Calculated properties

| compound | space group | case | method | remark | result |
|---|---|---|---|---|---|
| CaGeB2O6 | No. 148 | O vacancy defect | HSE06 | further charges may be stable | transition level above valence band (+2/0) 3.78 eV; transition level below conduction band (+2/0) 2.92 eV; transition level above valence band (0/-2) 5.90 eV; transition level below conduction band (0/-2) 0.80 eV |
| InScS2 | No. 166 | - | r²SCAN+rVV10 | - | energy of formation -1.5 eV per atom |
| Cu6Pt | No. 69 | in the unit cell of CoCu6 | PBEsol | - | calculated band gap 0.0 eV |
| Sn2GaCuO6 | No. 146 | In at the Sn position (site 2 of 2), 1 out of 8 | BEEF-vdW | - | density of states within about 0.4 eV of the Fermi level 0.600 states/eV per atom |
| In7N2P4As | No. 160 | - | PET-MAD-S 1.6 (machine-learned potential) | without LO-TO splitting | top optical phonon 532 cm⁻¹ |
| IrAsTe | No. 31 | -2% equibiaxial strain in (100) | LDA | - | volume 20 Å³ per atom |
| LiCo(CO3)2·4H2O | No. 9 | - | r²SCAN+U+rVV10 | - | net moment 0.0 μB per atom |
| Rb2SnTe4 | P21/c | - | r²SCAN+rVV10 | - | energy of formation -0.7 eV per atom |